DFT results

| Crystal | Symmetry | Theory | Remark | Result |
|---|---|---|---|---|
| LaZr2Ir2 | I4/mmm | HSE06 | - | cell volume 226.5 Å³; number of formula units Z 2 |
| Pt₈Ni₂ZnHg | No. 139 | PBEsol | - | cell volume (24 atoms) 347.4 Å³ |
| Pd₂AuAgSn | No. 156 | optB88-vdW | - | unit cell volume 96.96 Å³; number of formula units Z 1 |
| Li₂BeSiS₄ | No. 111 | r2SCAN | - | cell volume V 140.6 Å³; number of formula units Z 1; volume per atom 17.57 Å³ |
| SiO2 | Ima2 | rigid-ion Morse (force field) | doubtful | unit cell volume 455.2 Å³; number of atoms in the cell 24 |
| TiSi₄C₅ | No. 160 | PBEsol | - | unit cell volume (hexagonal axes, 30 atoms) 325.4 Å³ |
| Ag₆InSn | No. 225 | r2SCAN | - | unit cell volume (32 atoms) 595.2 Å³ |
| Co2NiCu3Sn2 | Pm | PBEsol | - | cell volume 104.0 Å³; number of formula units Z 1 |
| wurtz-stannite AgCd₂GaS₄ | - | r2SCAN | - | unit cell volume 375.5 Å³; number of formula units Z 2 |
| CaNiSi | P213 | r2SCAN | - | cell volume V (Z = 4) 226.4 Å³ |
| monoclinic sodium manganese dioxide | - | PBE | not the ground state | unit cell volume (Z = 2) 90.85 Å³ |
| MoNb | No. 123 | PET-OMat-S (machine-learned potential) | - | cell volume V (2 atoms) 34.67 Å³; volume per atom 17.33 Å³ |
| SiGa | No. 119 | PET-OMAD-S (machine-learned potential) | - | volume of the unit cell (Z = 2) 66.26 Å³; volume per atom 16.56 Å³ |
| Cd₃Zn₃SeTe₅ | No. 156 | r2SCAN | - | cell volume (Z = 1) 370.1 Å³ |
| Ir2PtNiGe4 | Pm | SevenNet-0 (machine-learned potential) | - | unit cell volume (Z = 1) 125.4 Å³ |
| PtCu | P63/mmc | PBEsol | - | volume of the unit cell 59.26 Å³; number of atoms in the cell 4 |